With r²SCAN, we obtain for Ni₉Ga₂S₂ (I-4m2, no. 119) a d ln M/d ln V of 5.95 and a bulk modulus of elasticity of 170 GPa.

With r²SCAN, we obtain for SrLa3Al2 (Pmc21) an average QTAIM charge of Sr of 1.10 e, an average QTAIM charge of La of 0.86 e and an average QTAIM charge of Al of -1.85 e.

With GGA-PBEsol, we obtain for Ag₃AuSe₂ (R32, no. 155) a hole conductivity effective mass (directional harmonic mean) of 0.698 mₑ, a Hill-averaged shear modulus GH of 5.41 GPa, a Young's modulus E in the Hill approximation of 15.71 GPa, a c11 of 85.77 GPa and a c12 of 69.65 GPa.

With r²SCAN+rVV10 with HSE06 band edges, we obtain for P63mc MgTe(11-20) on Pnma Sr2Ge(001) a valence band lineup (MgTe measured from Sr₂Ge) of -2.66 eV and a conduction band lineup (MgTe measured from Sr₂Ge) of -0.329 eV.

With r²SCANh, we obtain for Sr₂SiF₈ (C2/m, no. 12) (under uniaxial strain of +2% in the [001] direction) a computed Eg (direct) of 8.605 eV, an E_strain of 1.976 meV atom⁻¹ and a uniaxial stress (tension positive) of 2.215 GPa.

With r²SCAN, we obtain for Zn2SiO5 (Imm2) an upper limit of the phonon spectrum of 1113 cm^-1, a frequency of the highest longitudinal optical (LO) mode at the Γ point of 1113 cm^-1, a first moment of the normalized phonon density of states of 424 cm^-1, a Debye characteristic temperature from the first moment of the phonon spectrum of 813 K, a widest phononic band gap of 156 cm^-1 and a ZPE of 78.8 meV atom⁻¹.

With r²SCAN, we obtain for Pt₄GaAl (Cmcm, no. 63) an optical absorption per unit volume of a small spherical particle in water between 400 and 700 nm of 14 μm²/μm³ and an optical absorption per unit volume of a small spherical particle in water between 700 and 1350 nm of 4.4 μm²/μm³.

Calculations on a film of chalcopyrite CuInTe₂(001) on cubic InAs(100), coincidence cell 2 with r²SCAN+rVV10 yield a shortest interatomic distance across the interface of 2.35 Å.

With r²SCAN+rVV10, we obtain for C14H14I2N2O2Pt (P21/c) an electric field gradient (EFG) Vzz at nitrogen nuclei of -3.62 ×10²¹ V/m², an asymmetry parameter of the electric field gradient at N of 0.06, an absolute value of the nuclear quadrupole coupling constant of nitrogen of 1.79 MHz, a frequency of the uppermost N NQR line of 1.37 MHz, an electric field gradient (EFG) Vzz at oxygen nuclei of -18.4 ×10²¹ V/m² and an asymmetry parameter of the electric field gradient at O of 0.31.

Calculations on Mn₂Pd₃Al (P2/m, no. 10) with r²SCAN yield a largest sphere-integrated spin magnetic moment of 4.09 Bohr magnetons.

Calculations on Cd(OH)F (P2₁2₁2₁, no. 19) with HSE yield a computed smallest direct gap of 3.88 eV.

Calculations on MnTe2 (P-3m1) with r²SCAN+rVV10 yield a monolayer thickness excluding van der Waals radii of 3.15 Å, a single-layer strain on separation from the parent crystal of -3.2 %, a layer-to-layer distance in the crystal of 5.94 Å and a shortest interatomic distance between layers of 3.71 Å.

Calculations on Mg₅NiAu₄ (P4/mmm, no. 123) with r²SCAN yield an optical absorption per unit volume of a small spherical particle in water between 400 and 700 nm of 11 μm²/μm³ and an optical absorption per unit volume of a small spherical particle in water between 700 and 1350 nm of 2.6 μm²/μm³.

With HSE, we obtain for C₁₂H₈F₂N₂ (P2₁/c, no. 14) a computed smallest direct gap of 3.00 eV and a computed energy gap including spin-orbit interaction of 2.51 eV.

Calculations on In₄SeS₅(111) (Pmmn, no. 59) with r²SCAN+rVV10 yield a surface energy per unit area of 0.44 J/m^2.

With r²SCAN, we obtain for NbCoRhPt (Pmmm) a bulk modulus B0 of 245 GPa.

With r²SCAN shifted to the HSE06 gap, we obtain for KGa₃ (I-4m2, no. 119) a computed optical absorption onset relative to Eg of 0.12 eV, a lowest photon energy with direct absorption coefficient α_dir ≥ 10 μm⁻¹ of 0.89 eV, an absorption coefficient at 589 nm from direct transitions of 50 per μm and an ideal solar cell efficiency for a 0.5 μm thick absorber with direct absorption only of 16.4 %.

When CoSi2 on Si is measured, the Schottky barrier for electrons is 0.65 eV (n-type) and the Schottky barrier for holes is 0.42 eV (single crystal, film, (110) face, p-type, epitaxial (110), tentatively 8-fold interface). Calculations on CoSi₂ on a Si(110) substrate with r²SCAN with HSE06 band edges yield a ΦBn of 0.546 eV and a ΦBp of 0.573 eV.

With r²SCAN, we obtain for NiPdSb (P4/nmm, no. 129) an electric field gradient (EFG) Vzz at nickel nuclei of 0.90 ×10²¹ V/m², an asymmetry parameter of the electric field gradient at Ni of 0.00, an absolute value of the nuclear quadrupole coupling constant of nickel of 3.54 MHz, a frequency of the uppermost Ni NQR line of 1.77 MHz, an electric field gradient (EFG) Vzz at palladium nuclei of -2.01 ×10²¹ V/m² and an asymmetry parameter of the electric field gradient at Pd of 0.00.

With r²SCAN, we obtain for K₂PtRh₂O₆ (C2/m, no. 12) a Pt–O nearest-neighbor distance of 2.04 Å, a Rh–O nearest-neighbor distance of 2.06 Å and a K–O nearest-neighbor distance of 2.67 Å.

With r²SCAN, we obtain for La₃MgO (Pm-3m, no. 221) a superconducting energy gap of 0.066 meV, a London penetration depth λL of 54 nm, a coherence length of 1200 nm, an electronic specific heat coefficient γ including electron-phonon enhancement of 12 mJ/(K² mol of formula units), a sum of the spin-up and spin-down DOS at the Fermi energy of 0.71 per eV per atom and an unscreened plasma energy ħω_pl of 4.4 eV.

With PET-OMat-S (machine-learned potential), we obtain for Cu₂ZnCl₄ (P-42m, no. 111) a softest optical mode frequency at q = 0 (negative if unstable) of 39.48 cm^-1.

Calculations on Cu₂AuGeS₄ (I-42m, no. 121) with r²SCAN yield a mean ε2 over 800–2500 nm (interband only, no Drude term) of 5.6.

With HSE, we obtain for the Zrᵢ defect in HfZrO₄ (P-1, no. 2) (remark: further charges may be stable) a transition level ε(1+/0) measured from the VBM of 4.79 eV and a transition level ε(1+/0) measured down from the CBM of 0.64 eV.